First-principles data

AlAu2Ca (P6_3/mmc, no. 194) by HSE => mean density of states in a window of roughly ±0.2 eV centred on EF 0.304 states/eV per atom, Voigt–Reuss–Hill shear modulus 35.05 GPa, Hill-averaged Young's modulus 88.11 GPa, C11 146.3 GPa, C12 66.40 GPa, C13 34.01 GPa
1T-PtS2 (P-3m1), S 2p core level, reference: 2H-TaS2, in space group 194 by r²SCAN => electron binding energy with the valence band edge Ev taken as zero 161.67 eV, binding energy shift ΔEB 0.86 eV, initial-state shift 0.99 eV, final-state part of the XPS binding energy shift -0.12 eV
Zn2SeS (R3m, no. 160) by r²SCAN => bulk elastic modulus 71 GPa
Mg5ZnO6 (C2/m), interstitial Zn, in the growth that favours it most by r²SCAN with HSE06 band edges (remark: further charges may be stable) => formation energy with the Fermi level at midgap 5.72 eV